Calculated properties

PBEsol0 gives Zn3PbHg2S6 (space group P1) a cell volume V (12 atoms) of 276.8 Å³.
r2SCAN predicts that CaGaAlS4 (space group Cmcm) has a cell volume V of 637.7 Å³ and a number of formula units Z of 4.
vdW-DF predicts that Sn7Li5 (space group I4mm, No. 107) has a cell volume V (Z = 2) of 595.3 Å³.
r2SCAN predicts that Hg3MgSe2Te2 (space group P3m1, No. 156) has a cell volume V of 257.1 Å³ and a number of atoms in the cell of 8.
r2SCAN predicts that AlWNb4 (space group C2/m, No. 12) has a cell volume V of 208.8 Å³, a number of atoms in the cell of 12 and a volume per atom of 17.40 Å³.
PET-MAD-S 1.6 (machine-learned potential) gives Pt2TaMg (space group P4/mmm, No. 123) a cell volume V of 63.34 Å³ and a number of atoms in the cell of 4.
r2SCAN predicts that Ca3Co4P4 (space group I-43m) has a cell volume V of 338.1 Å³ and a number of atoms in the cell of 22.
AM05 predicts that In2Ag (space group Fm-3m, No. 225) has a cell volume V (12 atoms) of 286.1 Å³.